DFT results

[r2SCAN with HSE06 band edges] In3GaN4 (Cm), antisite N on the Ga sublattice (N_Ga), in equilibrium with the phases into which the crystal would decompose: formation energy with Fermi level in mid gap = 5.19 eV
[PBEsol] MoNi3 (Pmmm): lowest optical phonon at the zone centre (negative if imaginary) = 115.1 cm⁻¹, electron-phonon coupling constant λ = 0.371, electrons' mean free path at 300 K = 5.165 nm
[r²SCAN] silver vanadium trioxide (AgVO3) (R-3): elastic constant (C15) = 4.4 GPa
[r²SCAN] BaZrNb2O8 (P-3m1): electrons per atom (filled shells, O 2p) = 4.9, band centre from the valence band top (filled shells, O 2p) = -1.59 eV
[r²SCAN] MgRh4Zn5 (C2/m): states at the Fermi level = 0.19 per eV per atom
[r²SCAN] Ti2GeSi3(001) slab (C2221), terminated by TiGeSi over TiSi2: work function = 3.7 eV
[MS-PBEl] Ta10CoCu (C2/m): density of states within about 0.4 eV of the Fermi level = 0.722 states/eV per atom, spin polarisation near the Fermi level = 1.27 %, largest spin moment on one atom = 1.381 μB
[r2SCAN+rVV10] La3TiSe6 (Cmc21): field gradient Vzz (Ti) = 5.46 ×10²¹ V/m², field gradient's asymmetry (Ti) = 0.56, quadrupole coupling size (Ti) = 32.6 MHz, highest NQR line (Ti) = 6.76 MHz
[HSE06] SrCu2Al (P63/mmc): volume = 22 Å³/atom
[CHGNet 0.3.0 (machine-learned potential)] FeB-type titanium monoboride, -1.2% biaxial strain in the (010) plane: energy relative to the unstrained cell = 2.152 meV/atom, mean in-plane stress, positive in tension = -2.893 GPa
[HSE06] inverse trirutile Cr2WO6 (P42/mnm): computed least direct gap = 3.15 eV, density = 6.87 g/cm³, energy above competing phases = 0 meV/atom [measured: density 6680 kg/m³]
[r2SCAN+rVV10] Sr4BiSbO (I4mm), at 300 K: frequency below which heat is carried in 100 nm grains (50%) = 50 cm-1, frequency below which heat is carried in 100 nm grains (90%) = 201 cm-1
[r²SCAN] Mn3ZnC2 (P63/mmc): states at the Fermi level per eV per atom of its element (Mn 3d) = 0.52, states at the Fermi level per eV per atom of its element (Zn 3d) = 0.010, states at the Fermi level per eV per atom of its element (C 2p) = 0.12
[r2SCAN+rVV10] AgTe2Se (R3m): mean Bader basin volume (Ag) = 19.4 Å³, mean Bader basin volume (Te) = 28.7 Å³, mean Bader basin volume (Se) = 25.0 Å³
[r²SCAN] SrPb5Te6 (C2/m): shortest distance from Te to its first shell of neighbours = 3.255 Å, longest distance from Te to its first shell of neighbours = 3.321 Å
[r2SCAN+rVV10 with HSE06 band edges] Ca5Sn2As6 (Pbam), Sb on Sn's site, in the growth that favours it most: formation energy with Fermi level at valence band top (charge +1) = 0.36 eV, formation energy with Fermi level at valence band top (charge 0) = 0.86 eV, formation energy with Fermi level at valence band top (charge -1) = 1.59 eV